formula	space group	method	spin polarization P of the electric current (P < 0 for minority spin) [%]	smallest principal plasma frequency [eV]	ħω_p (largest principal component) [eV]	resistivity × mean free path (ρλ) [10⁻¹⁶ Ω m²]	resistivity–mean free path product along the most favorable axis [10⁻¹⁶ Ω m²]	ρ × λ (worst-case axis) [10⁻¹⁶ Ω m²]
SrGe2 (strontium digermanide)	No. 164	r2SCAN	0.00	1.06	1.83	109.0	85.4	243.1
Zr2TiN	Immm	r2SCAN	0.00	2.72	4.56	16.0	9.7	24.9
Mo2Si (molybdenum silicide)	No. 140	r2SCAN	0.00	4.01	6.10	9.9	6.3	13.9
MgTi4C3 (magnesium titanium carbide)	No. 166	r2SCAN	0.00	2.25	2.80	22.7	19.4	34.3
CdIn2Sn intermetallic	No. 123	r2SCAN	0.00	9.21	9.51	8.3	8.1	8.4